DFT results

tetragonal Au1 Ba1 Si1 Zn2 [I4mm, No. 107] was studied in WC, where its volume of the conventional unit cell (10 atoms) equals 208.0 Å³ and its volume per atom equals 20.80 Å³.